Calculated properties

Within r2SCAN+rVV10, Cs3VS4 [Pnma] is found to have a density of 3.58 g/cm^3, a decomposition energy ΔE_d (compound minus competing phases) of -103 meV per atom and a cohesive energy of 3.90 eV per atom.
Within DFT-PBEsol, Li2BaPbF6 [R3, No. 146] is found to have a density of 6.35 g/cm^3.
RbKNaSb [F-43m] was studied in r2SCAN+rVV10, where its formation energy from the elements equals -0.56 eV per atom.
ScMo2GaB4 [P-6m2, No. 187] was studied in isotropic Eliashberg theory in PBEsol, where its superconducting critical temperature T_c from the isotropic Eliashberg equations equals 0.0 K.
CsKSe3 [Cmc21, No. 36] was studied in r2SCAN+rVV10, where its low-frequency dielectric constant equals 7.6.
Cu6GaGe [Pmm2, No. 25] was studied in DFT (r2SCAN), where its total magnetic moment per atom equals 0.00 μB/atom.
BeCr2S4 [Pnma, No. 62] was studied in hybrid DFT (HSE06), where its calculated E_g (direct) equals 1.52 eV and its density equals 3.47 g/cm^3.
Pb3TeI4 [P-3m1, No. 164] was studied in r2SCAN+rVV10, where its calculated E_g (direct) equals 1.89 eV.
Na2Hf2Sb2O [I4/mmm, No. 139] was studied in DFT (r2SCAN), where its density equals 6.95 g/cm^3, its cohesive energy equals 4.51 eV per atom and its density of states at the Fermi level equals 0.42 per eV per atom.
When CaC2 (C11, CaC2 type, I4/mmm) at ambient pressure is measured, a = 3.87, c = 6.37 Å (form stable below 480 C). When CaC2 (tetragonal, I4/mmm) at ambient pressure is measured, the density is 2.22 g/cm³ (298 K). Within DFT-PBEsol, CaC2 [I4/mmm, No. 139] (under 10 GPa pressure) is found to have a cell parameter a of 3.633 angstrom, a lattice parameter c of 6.182 angstrom, a density of 2.609 g/cm^3, an average nearest-neighbor distance ⟨d_NN⟩ of 1.658 angstrom, a minimum first-shell distance around C of 1.256 angstrom and a distance from carbon to the furthest atom in its first coordination sphere of 1.256 angstrom.
GaAl(BO3)2 [C2] was studied in DFT (r2SCAN), where its formation energy from the elements equals -2.65 eV per atom.
Within DFT-PBE, TaNiPt2 [I4/mmm] is found to have a formation energy from the elements of -0.66 eV per atom.
Within DFT-PBE, IrTe6Br3 [R-3c, No. 167] is found to have a V/N of 35.2 Å³/atom.
PtRuP2S2 [P21] was studied in DFT-PBE, where its total magnetic moment per atom equals 0.00 μB/atom.
TiTcAl6 [P4/mmm, No. 123] was studied in DFT (r2SCAN), where its density equals 4.27 g/cm^3, its decomposition energy ΔE_d (compound minus competing phases) equals 17 meV per atom, its cohesive energy equals 4.51 eV per atom and its density of states at the Fermi level equals 0.22 per eV per atom.
A free-standing 2D crystal of SnSSe [Cm, No. 8] (layer count 2) was studied in r2SCAN+D3(BJ), where its cleavage energy equals 0.30 J/m2.
Within DFT (LDA), L12 Zr3Al (under 2 GPa pressure) is found to have a mean density of states in a window of roughly ±0.2 eV centred on E_F of 0.679 states/eV per atom and an average electron speed at the Fermi level of 3.703 10⁵ m/s.
Within DFT (r2SCAN), Hf2TcOs [Fm-3m, No. 225] is found to have a density of 15.69 g/cm^3, a decomposition energy ΔE_d (compound minus competing phases) of -12 meV per atom, a cohesive energy of 7.45 eV per atom and a density of states at the Fermi level of 0.71 per eV per atom.
CsPSe3 [C2/c] was studied in r2SCAN+rVV10, where its formation energy from the elements equals -0.61 eV per atom.
Within PET-MAD-S 1.6+D3(BJ) (machine-learned potential), a free-standing 2D crystal of In4Te2SeS [Cm, No. 8] (layer count 2) is found to have a cleavage energy of 0.31 J/m2.
In experiments on Ga2O3 (R-3c), the smallest direct gap is 5.3 eV (α (corundum)). alpha-Ga2O3 [R-3c] was studied in hybrid DFT (HSE06), where its calculated E_g (direct) equals 4.87 eV.
Within r2SCAN+rVV10, ZrGeC2 [P3m1, No. 156] (remark: doubtful: it includes the strain energy of another functional's geometry) is found to have a formation energy from the elements of 0.13 eV per atom.
Within r2SCAN+rVV10, a neutral aluminum vacancy (VAl) in AlSe [C2/m, No. 12] (36-atom cell, Se-rich growth conditions) (remark: doubtful: it includes the strain energy of another functional's geometry) is found to have an E_f of 1.13 eV.
Within DFT (r2SCAN), In2AlN3 [I-4m2] is found to have an electron effective mass m* of 0.12 m₀.